According to HSE06, bromine at the selenium position in HgBeSe$_{2}$ in I$\bar{4}$2d, tetragonal has an E(0/1+) - E$_{VBM}$ of 1.86 eV and an E$_{CBM}$ - E(0/1+) of 0.00 eV. According to r²SCAN, Y$_{4}$CoRu in C2/c, monoclinic has a magnetic moment of 0.02 μ_B/atom. According to vdW-DF2, Cr2Zn2CoNi in Amm2 has a mean atomic volume of 12.9 A^3/atom. At the r²SCAN level, tetragonal lanthanum nickel platinum nitride La2NiPtN in P4/mmm, No. 123 shows a bulk resistivity times mean free path along the axis where the product is largest of 17.0 ×10⁻¹⁶ Ω m² and a transport spin polarisation of 25 %. At the r²SCAN level, Ra$_{2}$LuTaO$_{6}$ in Fm$\bar{3}$m, cubic shows a per-atom electron population of the occupied Lu(5d) states of 1.3, a barycentre of the filled part of the Lu 5d band referenced to the valence band edge E$_{v}$ of -2.53 eV, a per-atom electron population of the occupied Lu(4f) states of 14, a barycentre of the filled part of the Lu 4f band referenced to the valence band edge E$_{v}$ of -1.62 eV, a per-atom electron population of the occupied Ta(5d) states of 2.4 and a barycentre of the filled part of the Ta 5d band referenced to the valence band edge E$_{v}$ of -3.15 eV. At the r²SCAN level, Sr$_{2}$ZnRhO$_{6}$ in I4/m, tetragonal shows an elastic constant C$_{16}$ of 5.0 GPa. At the r²SCAN level, Y$_{4}$PtSe$_{3}$ in Cmmm, orthorhombic shows a wavelength of the reflectance dip of 410 nm and a reflectance at the dip of 21 %. At the vdW-DF3-opt2 level, Ti4NiPd in P4/mmm shows a mean atomic volume of 15.0 A^3/atom.